Calculated properties

strontium magnesium lead sulfide (Sr2MgPbS4) [#10] was studied in WC, where its calculated Eg^dir equals 2.197 eV.
Within r2SCAN+rVV10, HS2IO8 [P21/c] is found to have a C11 of 42.7 GPa, a C12 of 7.6 GPa, a C13 of 10.1 GPa, a C22 of 73.0 GPa, a C23 of 13.4 GPa and a C33 of 23.7 GPa.
ScTiFeCo [F-43m] was studied in DFT (r2SCAN), where its asymptotic Curie temperature equals 415 K.
Within r2SCAN+rVV10, Zr2P4O13S [C2] is found to have a V/N of 14.8 A^3/atom.
strontium aluminum tin silicide (SrAl2SnSi) [#156] was studied in DFT (r2SCAN), where its optical reflectivity R at 450 nm equals 53 %, its optical reflectivity R at 550 nm equals 46 %, its optical reflectivity R at 633 nm equals 45 % and its optical reflectivity R at 650 nm equals 45 %.
the Ti-Nb-Al compound Ti3NbAl2 [#164] was studied in DFT (r2SCAN), where its C11 equals 232 GPa, its C12 equals 91.9 GPa, its C13 equals 77.1 GPa, its C33 equals 213 GPa, its C44 equals 65.2 GPa and its C14 equals 6.8 GPa.
Within DFT (r2SCAN), the Mössbauer hyperfine parameters of 99Ru in barium strontium ruthenium oxide (Ba3SrRu2O9) [#15] is found to have an isomer shift (IS) at the Ru site relative to Ru metal of 0.08 mm/s, a nuclear quadrupole coupling constant of ruthenium of -0.16 mm/s, a Vzz(Ru) of -2.01 ×10²¹ V/m² and an asymmetry parameter of the electric field gradient at Ru of 0.59.
F-43m InAs(100) on F-43m ZnTe(100), fit 2 was studied in r2SCAN+rVV10 (remark: this method missed its lab check), where its CBO (InAs − ZnTe) equals -1.80 eV.
SrGd2O4 (001) on top of cubic CdS (110) was studied in r2SCAN+rVV10 with HSE06 band edges (remark: 4f levels left out), where its VBO (SrGd2O4 − CdS) equals -0.230 eV and its CBO (SrGd2O4 − CdS) equals 2.75 eV.
Within DFT (r2SCAN), barium gold aluminum germanide (BaAuAlGe2) [#107] is found to have an absolute value of eQV_zz/h at the aluminum nucleus of 4.84 MHz, a highest Al NQR frequency of 1.45 MHz, a Vzz(Ge) of -9.13 ×10²¹ V/m², an asymmetry parameter of the electric field gradient at Ge of 0.64, an absolute value of eQV_zz/h at the germanium nucleus of 43.3 MHz and a highest Ge NQR frequency of 6.97 MHz.
niobium vanadium oxide (Nb3VO8) [#47] was studied in DFT (r2SCAN), where its density of states N(E) averaged over approximately EF ± 0.4 eV equals 0.401 states/eV per atom, its spin polarisation in the vicinity of the Fermi level equals 46.43 % and its maximum site-projected spin moment equals 2.011 μB.
the Ti-Zn compound TiZn [#227] was studied in DFT (r2SCAN), where its highest magnetic moment on any atom equals 0.82 μB, its magnetic polarization J equals 0.41 T, its abs(P(EF)) equals 7 % and its energy by which FM order is favored over the best competing order equals 22 meV per magnetic atom.